Computed values

1. TaTi in P4/nmm: DFT (r2SCAN) conventional cell volume 70.57 Å³, number of atoms in the cell 4, volume per atom 17.64 Å³
2. Cl2O2Pb2Zn in C2/m: DFT (LDA) conventional cell volume 265.3 Å³, number of atoms in the cell 14, volume per atom 18.95 Å³
3. CGa2S in P3m1: DFT-PBEsol (remark: doubtful) conventional cell volume (4 atoms) 63.39 Å³, volume per atom 15.85 Å³
4. Zr3Sb in I-4: DFT (r2SCAN) conventional cell volume 742.4 Å³, number of formula units Z 8
5. ilmenite-type LiO3Ta in R-3: DFT-PBE conventional cell volume (hexagonal axes) 346.5 Å³, number of formula units Z 6
6. Cs2KNaOI2 in Immm: PET-OMat-S (machine-learned potential) conventional cell volume (Z = 2) 553.5 Å³
7. BaPb2Te3 in P-3m1: revTPSS conventional cell volume 224.4 Å³, number of atoms in the cell 6, volume per atom 37.40 Å³
8. F6SrTi in R-3m: hybrid DFT (HSE06) conventional cell volume (hexagonal axes) 317.3 Å³, number of formula units Z 3